## Pt5S4Se5Te [P3m1], neutral point defect V_Pt (site 4 of 5), cell size N_atoms = 45
HSE06+D3(BJ) results
mean density of states in a window of roughly ±0.4 eV centred on EF: 0.230 states/eV per atom

## Sc6CuTeSe [P-62c]
r²SCAN+SOC results
mean density of states in a window of roughly ±0.4 eV centred on EF: 1.000 states/eV per atom
ΔE relative to the P-6 configuration: 5.225 meV/atom

## Ta4AlGe [I422]
DFT (PBEsol) results
mean density of states in a window of roughly ±0.4 eV centred on EF: 0.620 states/eV per atom
largest normal-mode wavenumber at the simulation cell's Brillouin-zone center: 427.4 cm^-1

## ZrCoSi [Pnma]
HSE06 hybrid DFT results
mean density of states in a window of roughly ±0.4 eV centred on EF: 0.456 states/eV per atom

## SrMgCu2 [P63/mmc]
DFT-LDA results
mean density of states in a window of roughly ±0.4 eV centred on EF: 0.465 states/eV per atom

## BaIr2Ga3 [Cmcm], point defect In_Ga (6-fold site), site fraction 1/12
DFT (PBEsol) results
mean density of states in a window of roughly ±0.4 eV centred on EF: 0.439 states/eV per atom

## Ga4AsBi3 [P-43m]
r2SCAN meta-GGA results
mean density of states in a window of roughly ±0.4 eV centred on EF: 0.061 states/eV per atom

## Hf6C3N2O [P-1]
r²SCAN+D3(BJ)+SOC results
mean density of states in a window of roughly ±0.4 eV centred on EF: 0.222 states/eV per atom

## Nb5Au [P2/m]
r2SCAN meta-GGA results
mean density of states in a window of roughly ±0.4 eV centred on EF: 0.895 states/eV per atom

## Ca3La2 [R-3m], neutral point defect H_i, cell size N_atoms = 35
r²SCAN+SOC results
mean density of states in a window of roughly ±0.4 eV centred on EF: 1.237 states/eV per atom

## HfZrCr6N8 [Fmmm], on the lattice of HfZrTi6N8
OFR2 results
mean density of states in a window of roughly ±0.4 eV centred on EF: 0.248 states/eV per atom
spin polarisation in the vicinity of the Fermi level: 10.70 %
highest spin magnetic moment among all atomic sites: 2.805 μ_B

## AuIn2 [Pnma]
SOGGA11 results
mean density of states in a window of roughly ±0.4 eV centred on EF: 0.378 states/eV per atom

## Hf5TaC2 [P3m1], point defect N_C (next to 3 Hf and 3 Ta), 25% N doping
r²SCAN+SOC results
mean density of states in a window of roughly ±0.4 eV centred on EF: 0.710 states/eV per atom

## HfZrTiNi4As2P2 [Pm]
WC results
remark: doubtful: the average over energy may be far from the value at the Fermi level itself, and can even change the other way
mean density of states in a window of roughly ±0.4 eV centred on EF: 0.393 states/eV per atom

## Pt7Sb [Fm-3m]
DFT (PBEsol) results
mean density of states in a window of roughly ±0.4 eV centred on EF: 0.988 states/eV per atom

## RhSnPb [Cmce], (1+1) SL
optPBE-vdW results
mean density of states in a window of roughly ±0.4 eV centred on EF: 0.480 states/eV per atom